First-principles data

[rVV10] Y2AlInBr8 [P-1]: lowest optical phonon at the zone centre (negative if imaginary) = 11.82 cm⁻¹
[r2SCAN] RbYSeO3Cl2 [P-1, #2]: highest phonon frequency = 862 cm-1